Computed values

BiBrF₂ [Pmmn] was studied in vdW-DF-cx, where its cell volume V equals 178.1 Å³ and its number of atoms in the cell equals 8. Within DFT-r2SCAN, Ni₃PdTl₈ [Pm-3m] is found to have a unit-cell volume (Z = 1) of 269.3 Å³. Within DFT-PBEsol, Sr₂ZnHg₂Al [P-6m2] is found to have a volume of the conventional unit cell (6 atoms) of 158.4 Å³ and a volume per atom of 26.39 Å³. Within Tersoff (force field), zinc-blende GaN [F-43m] is found to have a unit cell volume of 91.03 Å³ and a number of formula units Z of 4. La₃IrGe₃ [C2/m] was studied in DFT-r2SCAN, where its unit cell volume (Z = 4) equals 693.3 Å³. Zr₃S₄ [Pm-3m] was studied in DFT-r2SCAN, where its unit cell volume equals 138.4 Å³ and its number of formula units Z equals 1. Within DFT-r2SCAN, Ba3Y2F12 [P4/mbm] is found to have a unit cell volume (Z = 2) of 533.1 Å³ and a volume per atom of 15.68 Å³. Cs₂H₂FBr₃ [Fmm2] was studied in PET-MAD-S 1.6+D3(BJ) (machine-learned potential), where its unit cell volume (32 atoms) equals 996.8 Å³ and its volume per atom equals 31.15 Å³. Within DFT-PBEsol, ordered Mg₀.₂₅Zn₀.₂₅Cd₀.₂₅Hg₀.₂₅Se [I-4] is found to have a conventional cell volume (16 atoms) of 419.9 Å³. Within DFT-r2SCAN, TlGaF₄ [I4/mcm] is found to have a unit cell volume of 352.8 Å³ and a number of formula units Z of 4. RhInCu₂ [Pmm2] was studied in DFT-HSE06, where its cell volume V (8 atoms) equals 117.4 Å³ and its volume per atom equals 14.67 Å³. Mg₂FeF₆ [Fm-3m] was studied in DFT-r2SCAN, where its volume of the conventional unit cell (Z = 4) equals 411.6 Å³. Within SG4, RuCu₄ [I4/mmm] is found to have a cell volume (10 atoms) of 118.6 Å³. Within DFT-r2SCAN, TiCuSn [P6₃mc] is found to have a unit-cell volume of 100.7 Å³, a number of atoms in the cell of 6 and a volume per atom of 16.79 Å³. Within DFT-r2SCAN, hexagonal YAlO3 [P63/mmc] is found to have a unit-cell volume (Z = 2) of 117.5 Å³ and a volume per atom of 11.75 Å³. Within DFT-HSE06, CuSi₂O₅ [Pnma] is found to have a cell volume V of 567.0 Å³ and a number of atoms in the cell of 32. Within SevenNet-0+D3(BJ) (machine-learned potential), LiH₃S₂ [C2/m] is found to have a conventional cell volume (24 atoms) of 374.4 Å³. AlB2-type MnB₂ was studied in MACE-MPA-0 (machine-learned potential), where its unit-cell volume (3 atoms) equals 21.43 Å³ and its volume per atom equals 7.145 Å³. Within DFT-r2SCAN, Y3Pt [Pnma] is found to have a cell volume (16 atoms) of 447.0 Å³ and a volume per atom of 27.93 Å³. Within DFT-PBEsol, Nb2AlC MAX phase [P63/mmc] is found to have a unit cell volume (8 atoms) of 114.5 Å³ and a volume per atom of 14.31 Å³. MgSe [R-3m] was studied in r2SCAN+D3(BJ), where its volume of the unit cell (hexagonal axes) equals 343.5 Å³, its number of formula units Z equals 6 and its volume per atom equals 28.63 Å³. YGeTaO₆ [P-31c] was studied in DFT-r2SCAN, where its unit cell volume (Z = 2) equals 219.3 Å³. MoCo [R-3m] was studied in PET-OMat-S (machine-learned potential) (remark: not the ground state), where its volume of the unit cell (hexagonal axes, 6 atoms) equals 79.66 Å³ and its volume per atom equals 13.28 Å³. Within r2SCAN+rVV10, ThVB₄ [Cmmm] is found to have a cell volume (Z = 4) of 263.3 Å³.